Computed values

According to r2SCAN+rVV10, amorphous As30Te59Se11 (remark: a learned potential made the glass; this method failed its lab check; its conductivities tend to be low) has a Allen-Feldman thermal conductivity (100 K) of 0.123 W/(m K), a Allen-Feldman thermal conductivity (150 K) of 0.127 W/(m K), a Allen-Feldman thermal conductivity (200 K) of 0.129 W/(m K), a Allen-Feldman thermal conductivity (250 K) of 0.130 W/(m K), a Allen-Feldman thermal conductivity (400 K) of 0.131 W/(m K) and a Allen-Feldman thermal conductivity (500 K) of 0.131 W/(m K).

According to DFT-r2SCAN, In3Ti2Zr4N3 in C2/c, monoclinic has a states at the Fermi level of 0.44 per eV per atom.